Calculated properties

* trigonal CGa2O in P3m1: PBEsol unit cell volume 50.16 Å³, number of atoms in the cell 4
* rhombohedral B2CdO6Ti in R-3: revPBE0 unit cell volume (hexagonal axes) 308.5 Å³, number of formula units Z 3